DFT results

Formula, Space group, Case, Method, Remark, Result
CaMgP₂O₇, P-1, -, r2SCAN, -, mean onsite force constant of the calcium atoms 120 N/m; mean onsite force constant of the magnesium atoms 135 N/m; mean onsite force constant of the phosphorus atoms 1050 N/m; mean onsite force constant of the oxygen atoms 368 N/m
PbCdMnCl₆, P-31c, -, r²SCAN+U+rVV10, -, n(Pb 6s) per atom summed over filled states 2.0; occupied Pb 6s band center relative to the valence band maximum -6.22 eV; n(Pb 6p) per atom summed over filled states 1.2; n(Cd 4d) per atom summed over filled states 10; occupied Cd 4d band center relative to the valence band maximum -7.23 eV; n(Mn 3d) per atom summed over filled states 5.2
Cu₂Al₂GeO₆, C2/m, -, r2SCAN, doubtful, directionally averaged hole effective mass (harmonic mean) 2.471 m_0
TiNbMnFe, P4mm, -, r2SCAN, -, Ti 3d partial density of states at the Fermi level per eV per Ti atom 0.20; Nb 4d partial density of states at the Fermi level per eV per Nb atom 0.21; Mn 3d partial density of states at the Fermi level per eV per Mn atom 0.23; Fe 3d partial density of states at the Fermi level per eV per Fe atom 0.34
gaudefroyite (Ca₄Mn₃O₃(BO₃)₃(CO₃)), -, -, r²SCAN+U, -, upper-bound estimate of the polarization reversal barrier Eb 389 meV atom⁻¹
AlTaO₄, I4₁md, -, r2SCAN, -, K0 238 GPa
Ru₂MoGe, P4/mmm, -, r2SCAN, -, plasma frequency 6.13 eV; RMS Fermi velocity 5.75 ×10⁵ m/s; electrical resistivity times electron MFP 8.09 ×10⁻¹⁶ Ω m²; lowest plasma frequency ωp 4.42 eV; highest plasma frequency ωp in any direction 6.83 eV; ρ × λ (best axis) 6.70 ×10⁻¹⁶ Ω m²
WRh₂, Immm, -, PBEsol, -, lowest optical-branch frequency at the BZ center (negative for an imaginary mode) 120.0 cm^-1
Ni₂AuZn₈, C2/m, -, r2SCAN, -, elastic constant C44 62.8 GPa; elastic constant C55 30.5 GPa; elastic constant C66 64.8 GPa; elastic constant C15 -16.8 GPa; elastic constant C25 17.0 GPa; elastic constant C35 8.3 GPa
Co₅Al (10-10) surface, P-62m, film 14.9 angstroms in thickness, r2SCAN, -, workfunction 4.55 eV
InAuNiSn, P3m1, -, PBEsol, -, lowest optical-branch frequency at the BZ center (negative for an imaginary mode) 101.6 cm^-1; phonon-limited in-plane resistivity ρab at 300 K 6.495 μΩ cm; phonon-induced electrical resistivity in the c direction at 300 K 17.92 μΩ cm; EPC constant λ 0.375; mean free path of electrons at 300 K 11.96 nm
CsK₃Na₈, P3m1, -, r2SCAN, -, average partial charge on cesium by Bader partitioning 0.48 e; average partial charge on potassium by Bader partitioning 0.61 e